| Compound | Space group | Case | Functional | Result |
|---|---|---|---|---|
| CuGeAsS | Pca2_1, orthorhombic | - | r2SCAN, of the electrons alone, at long wavelengths | birefringence Δn 0.100; index of refraction 3.648 |
| La2InSbO7 | Imma, orthorhombic | at T = 600 K | r²SCAN | cubic anharmonic force as a percentage of the harmonic force at classical thermal displacements 21; Γ_4ph as a percentage of Γ_total for heat-carrying phonons 16; percentage contribution of tunneling to thermal conductivity 23 |